Sr2Pd2In (C2/c, No. 15) was studied in r²SCAN, where its cell volume (Z = 4) equals 514.0 Å³.

Pt2Ni2GeSi3 (Pm, No. 6) was studied in PET-OMat-S (machine-learned potential), where its unit cell volume (8 atoms) equals 113.4 Å³.

Within HSE, CaHfN2 (R-3m, No. 166) is found to have a unit cell volume (hexagonal axes, Z = 3) of 156.0 Å³ and a volume per atom of 13.00 Å³.

rock-salt BaTe was studied in BLYP, where its unit cell volume (Z = 4) equals 373.8 Å³ and its volume per atom equals 46.72 Å³.

Cd2SiO4 (I4/mmm) was studied in r²SCAN, where its cell volume V (14 atoms) equals 146.0 Å³.

Within r²SCAN, Mo3O9·H2O (Cm) is found to have a unit cell volume of 368.4 Å³ and a number of formula units Z of 2.

Within r²SCAN, Li2CaTa2O7 (I4/mmm, No. 139) is found to have a volume of the unit cell of 280.3 Å³ and a number of atoms in the cell of 24.

CsRbV2F10 (Pmc21, No. 26) was studied in PBE+U, where its conventional cell volume equals 508.5 Å³ and its number of atoms in the cell equals 28.

InO(NO3) (R-3) was studied in r²SCAN+rVV10, where its unit cell volume (hexagonal axes) equals 1290 Å³ and its number of atoms in the cell equals 108.

Within GGA-PBEsol, GaAlAsBi (P3m1, No. 156) is found to have a unit cell volume of 216.6 Å³ and a number of atoms in the cell of 8.

TaSeS (P3m1) was studied in r²SCAN+rVV10, where its volume of the unit cell (Z = 1) equals 62.22 Å³ and its volume per atom equals 20.74 Å³.

ZrAl3-type Pd3In (I4/mmm, No. 139) was studied in PET-OMat-S (machine-learned potential), where its unit cell volume equals 262.9 Å³, its number of atoms in the cell equals 16 and its volume per atom equals 16.43 Å³.

Within SevenNet-0+D3(BJ) (machine-learned potential), KLaHf2O6 (Pmm2) is found to have a unit-cell volume of 138.6 Å³, a number of formula units Z of 1 and a volume per atom of 13.86 Å³.

CeRu2Ag (P4/mmm, No. 123) was studied in GGA-PBE, where its conventional cell volume equals 143.2 Å³ and its number of formula units Z equals 2.

Within r²SCAN, MgPd3Co2 (P-3m1, No. 164) is found to have a cell volume V of 84.75 Å³ and a number of atoms in the cell of 6.

NbNiAs (Pnma, No. 62) was studied in PET-OMat-S (machine-learned potential), where its unit-cell volume equals 173.5 Å³, its number of formula units Z equals 4 and its volume per atom equals 14.45 Å³.

SiC (P63/mmc, No. 194) was studied in LDA, where its unit cell volume (4 atoms) equals 32.44 Å³.

Within r²SCANh, Sr24Sn3GeO32 (Pm-3m, No. 221) is found to have a unit cell volume of 1025 Å³ and a number of formula units Z of 1.

Within r²SCAN, Lu4(BO3)2(CO3)3 (C2/c, No. 15) is found to have a volume of the unit cell (Z = 4) of 1164 Å³ and a volume per atom of 12.13 Å³.

InSb3STe2Se3 (Cm, No. 8) was studied in rVV10, where its unit cell volume (20 atoms) equals 587.5 Å³ and its volume per atom equals 29.37 Å³.

Within SevenNet-0+D3(BJ) (machine-learned potential), M-YTaO4 (C2/c) is found to have a unit cell volume (24 atoms) of 297.4 Å³.

Mg3Rh3Ge (R-3m) was studied in mBEEF, where its unit-cell volume (hexagonal axes, Z = 3) equals 331.3 Å³ and its volume per atom equals 15.78 Å³.

Within MACE-MPA-0 (machine-learned potential), LiAlS2 (P3m1, No. 156) is found to have a unit-cell volume (4 atoms) of 80.38 Å³ and a volume per atom of 20.09 Å³.

Within GGA-PBEsol, TiAlH6 (R-3, No. 148) is found to have a unit-cell volume (hexagonal axes, Z = 3) of 176.6 Å³ and a volume per atom of 7.357 Å³.

Within optB88-vdW, Mo4SeS (P-3m1) is found to have a unit cell volume of 202.8 Å³, a number of atoms in the cell of 12 and a volume per atom of 16.90 Å³.

Within HSE, Ti2W (C2/m) is found to have a volume of the unit cell of 199.7 Å³ and a number of atoms in the cell of 12.

Ta4ZnAlN2 (P-6m2, No. 187) was studied in HSE, where its cell volume V (8 atoms) equals 109.6 Å³ and its volume per atom equals 13.70 Å³.

Within r²SCAN, AuZn2 (P-62m, No. 189) is found to have a unit-cell volume of 140.8 Å³ and a number of atoms in the cell of 9.

Within MS0, Sc2SnTe (R3m, No. 160) is found to have a unit cell volume (hexagonal axes, Z = 3) of 312.4 Å³ and a volume per atom of 26.03 Å³.

RbK4AuAs2 (R-3m, No. 166) was studied in HSE, where its unit cell volume (hexagonal axes, Z = 3) equals 793.9 Å³.

Within MACE-MPA-0+D3(BJ) (machine-learned potential), CdZnSc4O8 (F-43m, No. 216) is found to have a volume of the conventional unit cell of 700.5 Å³, a number of atoms in the cell of 56 and a volume per atom of 12.51 Å³.

Within HSE, Ti6SnGePt (P-6, No. 174) is found to have a cell volume V of 153.8 Å³ and a number of formula units Z of 1.